When Ru2LaAsP (I4mm) is calculated with r²SCAN, the volume of the unit cell (10 atoms) is 183.9 Å³.

When InK4Cl5 (I4/m) is calculated with r2SCAN+rVV10, the conventional cell volume is 611.6 Å³ and the number of formula units Z is 2.

When Al3AgPtRu (Amm2) is calculated with r2SCAN+SOC, the unit cell volume is 177.3 Å³, the number of atoms in the cell is 12 and the volume per atom is 14.78 Å³.

When AuAgCs8Br6 (Immm) is calculated with r²SCAN, the conventional cell volume (32 atoms) is 1588 Å³.

When TiZrN2I2 (Pmm2) is calculated with PET-OMAD-S+D3(BJ) (machine-learned potential), the unit cell volume is 124.2 Å³ and the number of formula units Z is 1.

We ran PBEsol on CoTiSi (Pnma) and found that its conventional cell volume (12 atoms) is 151.6 Å³ and its volume per atom is 12.63 Å³.

We ran PBE on Co4YP12 (Im-3) and found that its unit cell volume (Z = 2) is 473.3 Å³.

When SnSi3O8 (C2) is calculated with SevenNet-0 (machine-learned potential), the unit-cell volume is 397.0 Å³, the number of atoms in the cell is 24 and the volume per atom is 16.54 Å³.

We ran r2SCAN+U on Ca5ZnFe6Te6O36 (P3) and found that its cell volume is 667.4 Å³ and its number of atoms in the cell is 54.

When Ru2Be3Ge (P4/mmm) is calculated with PBEsol, the volume of the unit cell is 65.94 Å³, the number of formula units Z is 1 and the volume per atom is 10.99 Å³.

When Li4YVO6 (C2) is calculated with PBEsol, the cell volume (Z = 2) is 226.0 Å³.

When Li2MnBr4 (Cmmm) is calculated with r2SCAN+U+rVV10, the volume of the unit cell is 324.8 Å³ and the number of formula units Z is 2.

When Al2AsBi (I-42d) is calculated with PET-MAD-S 1.6 (machine-learned potential), the conventional cell volume (16 atoms) is 435.7 Å³ and the volume per atom is 27.23 Å³.

When SrAgPtSi2 (I-4m2) is calculated with LDA, the unit cell volume is 183.1 Å³ and the number of formula units Z is 2.

When KNaZrCl6 (I-4) is calculated with r2SCAN+D3(BJ)-ATM, the volume of the unit cell is 477.4 Å³ and the number of atoms in the cell is 18.

We ran PBEsol on Co2PrB2 (I4/mmm) and found that its conventional cell volume is 119.0 Å³, its number of formula units Z is 2 and its volume per atom is 11.90 Å³.

We ran PET-MAD-S 1.6 (machine-learned potential) on Pt2RhSc (P4/mmm) and found that its volume of the unit cell (Z = 1) is 61.78 Å³.

When neptunium dodecaboride (Fm-3m) is calculated with r²SCAN, the unit cell volume is 419.9 Å³ and the number of atoms in the cell is 52.

We ran rVV10 on C11H7N (P21) and found that its volume of the conventional unit cell (Z = 2) is 374.1 Å³.

When Nb3Ta2 (R-3m) is calculated with PBEsol, the volume of the unit cell (hexagonal axes, 15 atoms) is 263.6 Å³.

When GaNi2Ta3 (C2/m) is calculated with r²SCAN, the volume of the conventional unit cell is 1745 Å³ and the number of formula units Z is 20.

We ran rev-vdW-DF2 on Mo3VN4 (P-6m2) and found that its unit-cell volume is 77.25 Å³ and its number of atoms in the cell is 8.

When ilmenite-type ZnSiO3 (R-3) is calculated with HSE06, the unit cell volume (hexagonal axes, 30 atoms) is 269.1 Å³.

When Cd2SSe (R-3m) is calculated with SevenNet-l3i5 (machine-learned potential), the unit cell volume (hexagonal axes, 12 atoms) is 267.4 Å³.

When AgLiK2Cl4 (Imma) is calculated with r2SCAN+rVV10, the conventional cell volume (Z = 4) is 767.0 Å³.

When cubic perovskite strontium stannate is calculated with PBE, the volume of the unit cell (Z = 1) is 68.97 Å³.

When Co4YB4 (P42/nmc) is calculated with PBEsol, the volume of the conventional unit cell is 169.6 Å³ and the number of atoms in the cell is 18.

When Ru3Ti2Ta (P4/mmm) is calculated with HSE06, the cell volume (Z = 1) is 88.05 Å³.

We ran rVV10 on BiTl4Sb3 (I4/mmm) and found that its unit cell volume (Z = 2) is 504.1 Å³.

When Zr6CSb (R-3) is calculated with LDA, the volume of the conventional unit cell (hexagonal axes, 24 atoms) is 474.5 Å³.

We ran PBEsol on GaInAsSb (Pmm2) and found that its cell volume (4 atoms) is 113.6 Å³.

When PtKTe2 (C2/m) is calculated with r2SCAN+rVV10, the volume of the unit cell (16 atoms) is 477.3 Å³ and the volume per atom is 29.83 Å³.